Simulation summary

crystal, symmetry, theory, volume of the unit cell (52 atoms) [Å³]
CsNb30C15O6, P-31m, r2SCAN meta-GGA, 758.2